Calculated properties

At the PET-OMat-S (machine-learned potential) level, NiV₅ [No. 65] (6 GPa) shows a lowest optical phonon at the zone centre (negative if imaginary) of 149.5 cm⁻¹.

According to r2SCAN+SOC, BiSrO₃ [No. 15] (remark: The undoped crystal's own electrons and holes change the coefficient by 10 μV/K or more up to 10¹⁸ per cm³ at 600 K and up to 10¹⁹ at 900 K, and the second set's often at heavier doping and lower temperature too. Those values, of which some even have their sign reversed, hang on the gap, and on giving electrons and holes the same relaxation time. r2SCAN usually makes a gap too narrow. HSE06 gives these bands a gap of 1.29 eV) has a undoped Seebeck coefficient (best conducting, 600 K) of -383 μV/K, a undoped Seebeck coefficient (best conducting, 900 K) of -297 μV/K, a undoped Seebeck coefficient (second, 600 K) of -121 μV/K, a undoped Seebeck coefficient (second, 900 K) of -109 μV/K, a undoped Seebeck coefficient (third, 600 K) of -443 μV/K and a undoped Seebeck coefficient (third, 900 K) of -283 μV/K.

At the r2SCAN+SOC level, Ga₂MgS₄ [No. 111] shows a valence spin splitting of 0.00 meV and a conduction spin splitting of 0.00 meV.

At the r²SCAN level, Sc₄CS₃ [No. 139] (remark: metallic, and in good metals electrons carry most of the heat) shows an electronic thermal conductivity by Wiedemann Franz at 300 K of 21 W/(m K), a bulk over shear modulus of 1.38, a longitudinal sound speed of 7.78 km/s, a transverse sound speed of 4.72 km/s, a mean sound speed of 5.22 km/s, a Debye temperature of 609 K and a minimum lattice thermal conductivity of 1.5 W/(m K).